crystal	space group	case	method	result
orthorhombic MgTa2O6 (magnesium ditantalate)	Pbcn, orthorhombic	native O interstitial (O_i)	r2SCAN with HSE06 band edges	number of unpaired electrons in the +3 charge state 1; number of unpaired electrons in the +2 charge state 0.00; number of unpaired electrons in the +1 charge state 1; number of unpaired electrons in the 0 charge state 0.00; number of unpaired electrons in the -2 charge state 0.00
NiRh2Se2	Ibam	-	DFT-r2SCAN	N(E_F) 0.39 per eV per atom
orthorhombic La3VO6	Cmc2_1, orthorhombic	-	r2SCAN+U	average La vibrational frequency ω_av 136 cm-1; average V vibrational frequency ω_av 284 cm-1; average O vibrational frequency ω_av 350 cm-1
monoclinic TlBS3	P2_1/c, monoclinic	-	DFT-r2SCAN	energy above the ground-state hull 8 meV per atom; cohesive energy E_c 3.88 eV atom⁻¹; crystal density 4.68 g/cc; formation energy with SOC -0.421 eV atom⁻¹